DFT results

We ran r2SCAN+rVV10 on non-crystalline Te-S-Ge (35 at.% S and 13 at.% Ge, balance Te) (remark: a learned potential made the glass) and found that its dens. is 4.52 g cm⁻³.
When rhombohedral CsSmS₂ (R-3m) is calculated with r2SCAN+rVV10 (remark: 4f levels left out), the linear pressure coefficient of Eg is -41.2 meV/GPa, the calculated ∂Eg/∂(ln V) is 1.89 eV, the calculated derivative of the smallest direct gap with respect to ln V is 1.77 eV and the modulus of hydrostatic compression is 45.7 GPa.